Within r2SCAN with HSE06 band edges, interstitial H in NaLaGa4S8 (Fddd) (in the growth that favours it most) is found to have a ΔEf(q = +1) with the Fermi energy at the VBM of -0.32 eV and a ΔEf(q = -1) with the Fermi energy at the VBM of 3.91 eV.
Within r2SCAN with HSE06 band edges, the point defect Cu_Li in CCuLiO3 (P2_1/c) (in the growth regime where the defect forms most readily) is found to have a ΔEf(q = +1) with the Fermi energy at the VBM of -0.36 eV, a ΔEf(q = 0) with the Fermi energy at the VBM of 0.74 eV, a ΔEf(q = -1) with the Fermi energy at the VBM of 3.66 eV and a ΔEf(q = -2) with the Fermi energy at the VBM of 5.74 eV.
Within r2SCAN with HSE06 band edges, the point defect N_Se in ordered Mg0.5Zn0.5Se0.5S0.5 (R3m) (in the growth regime where the defect forms most readily) (remark: further charges may be stable) is found to have a ΔEf(q = +1) with the Fermi energy at the VBM of 3.99 eV, a ΔEf(q = 0) with the Fermi energy at the VBM of 3.02 eV and a ΔEf(q = -1) with the Fermi energy at the VBM of 3.42 eV.
The point defect Si_Ga in ordered In0.125Ga0.875As (F-43m) (24g (0.0, 0.25, 0.25), in the defect's most favourable growth limit) was studied in r2SCAN with HSE06 band edges (remark: further charges may be stable), where its ΔEf(q = +1) with the Fermi energy at the VBM equals -0.28 eV and its ΔEf(q = 0) with the Fermi energy at the VBM equals 0.77 eV.
Within r2SCAN+rVV10 with HSE06 band edges, the point defect Vac_Cd in AgCd2InSe4 (I-42m) (in the growth regime where the defect forms most readily) (remark: further charges may be stable) is found to have a ΔEf(q = +2) with the Fermi energy at the VBM of 1.95 eV, a ΔEf(q = -1) with the Fermi energy at the VBM of 2.07 eV and a ΔEf(q = -2) with the Fermi energy at the VBM of 2.74 eV.
Within r2SCAN with HSE06 band edges, the point defect Ge_B in alpha-B3NdO6 (at (0.23, 0.43, 0.08), Wyckoff 8f, defect E_form minimized over allowed chemical potentials) (remark: further charges may be stable) is found to have a ΔEf(q = 0) with the Fermi energy at the VBM of 2.48 eV and a ΔEf(q = -1) with the Fermi energy at the VBM of 5.36 eV.
The point defect As_P in Ba3P3Sn (P2_1/c) (Wyckoff site 4e at 0.34, 0.03, 0.08, growth conditions giving the lowest defect formation energy) was studied in r2SCAN+rVV10 with HSE06 band edges, where its ΔEf(q = 0) with the Fermi energy at the VBM equals 0.07 eV, its ΔEf(q = -1) with the Fermi energy at the VBM equals 1.51 eV and its ΔEf(q = -2) with the Fermi energy at the VBM equals 2.89 eV.
The point defect Vac_S in Dy2S4Zn (Pnma) (Wyckoff 8d, x = 0.17, y = 0.52, z = 0.25, optimal growth conditions for forming this defect) was studied in r2SCAN with HSE06 band edges (remark: further charges may be stable), where its ΔEf(q = +2) with the Fermi energy at the VBM equals -1.82 eV, its ΔEf(q = +1) with the Fermi energy at the VBM equals 0.31 eV and its ΔEf(q = 0) with the Fermi energy at the VBM equals 2.16 eV.
Within r2SCAN with HSE06 band edges, O vacancy in Ba5Re3O15Cl (P63cm) (site 12d at 0.13 0.39 0.94, in the growth that favours it most) (remark: further charges may be stable) is found to have a ΔEf(q = +2) with the Fermi energy at the VBM of -4.83 eV, a ΔEf(q = +1) with the Fermi energy at the VBM of -2.61 eV and a ΔEf(q = 0) with the Fermi energy at the VBM of 0.38 eV.
The point defect C_O in Au2O4Sr (I4_1/a) (in equilibrium with the host's decomposition products) was studied in r2SCAN with HSE06 band edges, where its ΔEf(q = 0) with the Fermi energy at the VBM equals 7.86 eV and its ΔEf(q = -1) with the Fermi energy at the VBM equals 11.29 eV.
The point defect Vac_B in B13C2Li (Imma) (Wyckoff site 4e at 0, 0.25, 0.86, growth conditions giving the lowest defect formation energy) was studied in r2SCAN with HSE06 band edges (remark: further charges may be stable), where its ΔEf(q = +1) with the Fermi energy at the VBM equals 1.53 eV, its ΔEf(q = 0) with the Fermi energy at the VBM equals 2.18 eV and its ΔEf(q = -1) with the Fermi energy at the VBM equals 3.21 eV.
Within r2SCAN with HSE06 band edges, O vacancy in K4B10O15(OH)4 (C2/c) (site 8f at 0.02 0.21 0.63, in the growth that favours it most) (remark: further charges may be stable) is found to have a ΔEf(q = +2) with the Fermi energy at the VBM of -3.58 eV, a ΔEf(q = +1) with the Fermi energy at the VBM of 1.06 eV and a ΔEf(q = 0) with the Fermi energy at the VBM of 4.07 eV.
Within r2SCAN with HSE06 band edges, the point defect Vac_O in Al2O7Si2 (C2/c) (at (0.21, 0.42, 0.11), Wyckoff 8f, defect E_form minimized over allowed chemical potentials) (remark: further charges may be stable) is found to have a ΔEf(q = +2) with the Fermi energy at the VBM of -5.40 eV, a ΔEf(q = +1) with the Fermi energy at the VBM of -1.17 eV and a ΔEf(q = 0) with the Fermi energy at the VBM of 1.57 eV.
The point defect S_Zn in BeS4Zn3 (I-42m) (Wyckoff position 4d (0, 0.5, 0.25), growth conditions most favorable for the defect) was studied in r2SCAN with HSE06 band edges, where its ΔEf(q = +3) with the Fermi energy at the VBM equals 1.79 eV, its ΔEf(q = +2) with the Fermi energy at the VBM equals 1.48 eV, its ΔEf(q = +1) with the Fermi energy at the VBM equals 1.60 eV, its ΔEf(q = 0) with the Fermi energy at the VBM equals 2.49 eV, its ΔEf(q = -1) with the Fermi energy at the VBM equals 4.65 eV and its ΔEf(q = -2) with the Fermi energy at the VBM equals 6.95 eV.
The point defect F_O in AlCOSc (P6_3mc) (in the growth regime where the defect forms most readily) was studied in r2SCAN with HSE06 band edges (remark: further charges may be stable), where its ΔEf(q = +1) with the Fermi energy at the VBM equals -1.03 eV and its ΔEf(q = 0) with the Fermi energy at the VBM equals 1.12 eV.
Within r2SCAN with HSE06 band edges, the point defect Vac_Be in BeTe (F-43m) (in the growth regime where the defect forms most readily) (remark: further charges may be stable) is found to have a ΔEf(q = -1) with the Fermi energy at the VBM of 1.98 eV and a ΔEf(q = -2) with the Fermi energy at the VBM of 3.23 eV.
The point defect Sr_Ga in Ga2P4Sr3 (C2/c) (in the growth regime where the defect forms most readily) was studied in r2SCAN with HSE06 band edges, where its ΔEf(q = +1) with the Fermi energy at the VBM equals 1.81 eV and its ΔEf(q = -1) with the Fermi energy at the VBM equals 2.76 eV.
The point defect Pd_Ti in rutile O2Ti (in the growth regime where the defect forms most readily) was studied in r2SCAN with HSE06 band edges (remark: further charges may be stable), where its ΔEf(q = 0) with the Fermi energy at the VBM equals 1.02 eV, its ΔEf(q = -1) with the Fermi energy at the VBM equals 3.02 eV, its ΔEf(q = -2) with the Fermi energy at the VBM equals 5.21 eV, its ΔEf(q = -3) with the Fermi energy at the VBM equals 8.06 eV and its ΔEf(q = -4) with the Fermi energy at the VBM equals 11.11 eV.
The point defect H_i in BKNa2O3 (Pmmn) (in the growth regime where the defect forms most readily) was studied in r2SCAN with HSE06 band edges, where its ΔEf(q = +1) with the Fermi energy at the VBM equals -0.71 eV, its ΔEf(q = 0) with the Fermi energy at the VBM equals 3.16 eV and its ΔEf(q = -1) with the Fermi energy at the VBM equals 5.31 eV.
Nd on Ca's site in Li2CaGeO4 (I-42m) (in the growth that favours it most) was studied in r2SCAN with HSE06 band edges, where its ΔEf(q = +1) with the Fermi energy at the VBM equals -3.50 eV and its ΔEf(q = -1) with the Fermi energy at the VBM equals 6.97 eV.
F on Se's site in Cu2HgGeSe2S2 (C2) (in the growth that favours it most) was studied in r2SCAN with HSE06 band edges, where its ΔEf(q = +1) with the Fermi energy at the VBM equals 0.46 eV, its ΔEf(q = 0) with the Fermi energy at the VBM equals 1.21 eV and its ΔEf(q = -1) with the Fermi energy at the VBM equals 2.18 eV.
Within r2SCAN with HSE06 band edges, the point defect O_As in As2CaGa2 (R-3m) (in the growth regime where the defect forms most readily) is found to have a ΔEf(q = 0) with the Fermi energy at the VBM of 1.73 eV, a ΔEf(q = -1) with the Fermi energy at the VBM of 1.74 eV, a ΔEf(q = -2) with the Fermi energy at the VBM of 1.76 eV and a ΔEf(q = -3) with the Fermi energy at the VBM of 1.81 eV.
Within r2SCAN+rVV10 with HSE06 band edges, the point defect Mg_Ga in ordered AgGaTe0.5Se1.5 (C2) (in the growth regime where the defect forms most readily) is found to have a ΔEf(q = 0) with the Fermi energy at the VBM of 1.30 eV and a ΔEf(q = -1) with the Fermi energy at the VBM of 1.34 eV.
The point defect N_S in Ho3S6Tb (P2_1/m) (Wyckoff site 2e at 0.4, 0.25, 0.56, growth conditions giving the lowest defect formation energy) was studied in r2SCAN with HSE06 band edges (remark: further charges may be stable), where its ΔEf(q = +1) with the Fermi energy at the VBM equals 2.79 eV, its ΔEf(q = 0) with the Fermi energy at the VBM equals 1.99 eV and its ΔEf(q = -1) with the Fermi energy at the VBM equals 2.28 eV.
Ge vacancy in GeS (P21/m) (in the growth that favours it most) was studied in r2SCAN+rVV10 with HSE06 band edges (remark: The perfect crystal gains by a distortion that a defect or a carrier set off in another calculation, so it is probably unstable at 0 K, and these numbers are for the undistorted form), where its ΔEf(q = 0) with the Fermi energy at the VBM equals 0.66 eV, its ΔEf(q = -1) with the Fermi energy at the VBM equals 0.67 eV and its ΔEf(q = -2) with the Fermi energy at the VBM equals 0.69 eV.
The point defect F_Se in CdCu2S2Se2Sn (Fmm2) (in the growth regime where the defect forms most readily) was studied in r2SCAN with HSE06 band edges (remark: further charges may be stable), where its ΔEf(q = +1) with the Fermi energy at the VBM equals 0.56 eV and its ΔEf(q = -1) with the Fermi energy at the VBM equals 1.93 eV.
The point defect F_Se in InSe3Si (C2/m) (4i site at (0.31, 0, 0.39), under the growth conditions most favorable for the defect) was studied in r2SCAN+rVV10 with HSE06 band edges, where its ΔEf(q = +1) with the Fermi energy at the VBM equals -0.01 eV, its ΔEf(q = 0) with the Fermi energy at the VBM equals 1.22 eV and its ΔEf(q = -1) with the Fermi energy at the VBM equals 2.46 eV.
Within r2SCAN with HSE06 band edges, the point defect P_Si in CHo2N6Si4 (P2_1/c) (Wyckoff site 4e at 0.5, 0.52, 0.25, growth conditions giving the lowest defect formation energy) (remark: further charges may be stable) is found to have a ΔEf(q = +1) with the Fermi energy at the VBM of -1.29 eV and a ΔEf(q = -1) with the Fermi energy at the VBM of 6.81 eV.
The point defect C_P in PSrTe3 (P2_1/c) (in the growth regime where the defect forms most readily) was studied in r2SCAN+rVV10 with HSE06 band edges, where its ΔEf(q = +1) with the Fermi energy at the VBM equals 2.68 eV, its ΔEf(q = 0) with the Fermi energy at the VBM equals 2.61 eV and its ΔEf(q = -1) with the Fermi energy at the VBM equals 3.14 eV.
Within r2SCAN+rVV10 with HSE06 band edges, the point defect N_Se in Cu2HgSe2SnTe2 (C2) (in the growth regime where the defect forms most readily) is found to have a ΔEf(q = 0) with the Fermi energy at the VBM of 3.09 eV and a ΔEf(q = -1) with the Fermi energy at the VBM of 3.13 eV.
The point defect N_As in AsMg2N3 (Cmc2_1) (in equilibrium with the host's decomposition products) was studied in r2SCAN with HSE06 band edges, where its ΔEf(q = +4) with the Fermi energy at the VBM equals 3.37 eV, its ΔEf(q = +3) with the Fermi energy at the VBM equals 3.41 eV, its ΔEf(q = +1) with the Fermi energy at the VBM equals 4.15 eV, its ΔEf(q = 0) with the Fermi energy at the VBM equals 5.67 eV, its ΔEf(q = -1) with the Fermi energy at the VBM equals 8.71 eV and its ΔEf(q = -2) with the Fermi energy at the VBM equals 12.08 eV.
Within r2SCAN with HSE06 band edges, the point defect Al_Mg in huanzalaite (MgO4W) (in the growth regime where the defect forms most readily) (remark: further charges may be stable) is found to have a ΔEf(q = +1) with the Fermi energy at the VBM of -3.04 eV and a ΔEf(q = 0) with the Fermi energy at the VBM of 0.94 eV.